sulvanite-type Cu3VTe4 (P-43m) (temperature: 300, mass of: V, mass: 180.9) was studied in Boltzmann equation in r2SCAN+rVV10, with V's mass set to 180.9, where its share of the lattice thermal conductivity that is tunnelling between modes at 300 K by the Boltzmann equation in r2SCAN, with one element's mass changed equals 0.80 %, its share of the heat-carrying phonons' scattering that is by four-phonon collisions at 300 K by the Boltzmann equation in r2SCAN, with one element's mass changed equals 8.9 %, its free path beyond which half of the heat is carried at 300 K by the Boltzmann equation in r2SCAN, with one element's mass changed equals 90.7 nm, its lattice thermal conductivity along a at 300 K by the Boltzmann equation in r2SCAN, with one element's mass changed equals 5.78 W/(m K), its lattice thermal conductivity along b at 300 K by the Boltzmann equation in r2SCAN, with one element's mass changed equals 5.78 W/(m K) and its lattice thermal conductivity along c at 300 K by the Boltzmann equation in r2SCAN, with one element's mass changed equals 5.78 W/(m K). CdAlBiTe (R3m) (temperature: 300, mass of: Al, mass: 115.0) was studied in Boltzmann equation in r2SCAN, with Al's mass set to 115, where its share of the lattice thermal conductivity that is tunnelling between modes at 300 K by the Boltzmann equation in r2SCAN, with one element's mass changed equals 1.00 %, its share of the heat-carrying phonons' scattering that is by four-phonon collisions at 300 K by the Boltzmann equation in r2SCAN, with one element's mass changed equals 24.0 %, its free path beyond which half of the heat is carried at 300 K by the Boltzmann equation in r2SCAN, with one element's mass changed equals 141.2 nm, its lattice thermal conductivity along a at 300 K by the Boltzmann equation in r2SCAN, with one element's mass changed equals 6.77 W/(m K), its lattice thermal conductivity along b at 300 K by the Boltzmann equation in r2SCAN, with one element's mass changed equals 6.77 W/(m K) and its lattice thermal conductivity along c at 300 K by the Boltzmann equation in r2SCAN, with one element's mass changed equals 5.96 W/(m K). Al₃SnGeSb₃ (R3m) (temperature: 300, mass of: Al, mass: 69.7) was studied in Boltzmann equation in r2SCAN+rVV10, with Al's mass set to 69.7, where its share of the lattice thermal conductivity that is tunnelling between modes at 300 K by the Boltzmann equation in r2SCAN, with one element's mass changed equals 0.71 %, its share of the heat-carrying phonons' scattering that is by four-phonon collisions at 300 K by the Boltzmann equation in r2SCAN, with one element's mass changed equals 22.3 %, its free path beyond which half of the heat is carried at 300 K by the Boltzmann equation in r2SCAN, with one element's mass changed equals 510.9 nm, its lattice thermal conductivity along a at 300 K by the Boltzmann equation in r2SCAN, with one element's mass changed equals 34.39 W/(m K), its lattice thermal conductivity along b at 300 K by the Boltzmann equation in r2SCAN, with one element's mass changed equals 34.39 W/(m K) and its lattice thermal conductivity along c at 300 K by the Boltzmann equation in r2SCAN, with one element's mass changed equals 27.07 W/(m K). AlSb (F-43m) (temperature: 300, mass of: Al, mass: 40.0) was studied in Boltzmann equation in r2SCAN+rVV10, with Al's mass set to 40, where its share of the lattice thermal conductivity that is tunnelling between modes at 300 K by the Boltzmann equation in r2SCAN, with one element's mass changed equals 0.35 %, its share of the heat-carrying phonons' scattering that is by four-phonon collisions at 300 K by the Boltzmann equation in r2SCAN, with one element's mass changed equals 24.1 %, its free path beyond which half of the heat is carried at 300 K by the Boltzmann equation in r2SCAN, with one element's mass changed equals 621.6 nm, its lattice thermal conductivity along a at 300 K by the Boltzmann equation in r2SCAN, with one element's mass changed equals 59.02 W/(m K), its lattice thermal conductivity along b at 300 K by the Boltzmann equation in r2SCAN, with one element's mass changed equals 59.02 W/(m K) and its lattice thermal conductivity along c at 300 K by the Boltzmann equation in r2SCAN, with one element's mass changed equals 59.02 W/(m K). Within Boltzmann equation in r2SCAN, with Mg's mass set to 50.9, NiAs-type MgSe (P63/mmc) (temperature: 300, mass of: Mg, mass: 50.9) is found to have a share of the lattice thermal conductivity that is tunnelling between modes at 300 K by the Boltzmann equation in r2SCAN, with one element's mass changed of 4.65 %, a share of the heat-carrying phonons' scattering that is by four-phonon collisions at 300 K by the Boltzmann equation in r2SCAN, with one element's mass changed of 15.2 %, a free path beyond which half of the heat is carried at 300 K by the Boltzmann equation in r2SCAN, with one element's mass changed of 9.5 nm, a lattice thermal conductivity along a at 300 K by the Boltzmann equation in r2SCAN, with one element's mass changed of 3.76 W/(m K), a lattice thermal conductivity along b at 300 K by the Boltzmann equation in r2SCAN, with one element's mass changed of 3.76 W/(m K) and a lattice thermal conductivity along c at 300 K by the Boltzmann equation in r2SCAN, with one element's mass changed of 5.07 W/(m K). HgZnSeS (R3m) (temperature: 300, mass of: Hg, mass: 112.4) was studied in Boltzmann equation in r2SCAN+rVV10, with Hg's mass set to 112.4, where its share of the lattice thermal conductivity that is tunnelling between modes at 300 K by the Boltzmann equation in r2SCAN, with one element's mass changed equals 5.00 %, its share of the heat-carrying phonons' scattering that is by four-phonon collisions at 300 K by the Boltzmann equation in r2SCAN, with one element's mass changed equals 37.0 %, its free path beyond which half of the heat is carried at 300 K by the Boltzmann equation in r2SCAN, with one element's mass changed equals 9.3 nm, its lattice thermal conductivity along a at 300 K by the Boltzmann equation in r2SCAN, with one element's mass changed equals 2.02 W/(m K), its lattice thermal conductivity along b at 300 K by the Boltzmann equation in r2SCAN, with one element's mass changed equals 2.02 W/(m K) and its lattice thermal conductivity along c at 300 K by the Boltzmann equation in r2SCAN, with one element's mass changed equals 1.31 W/(m K).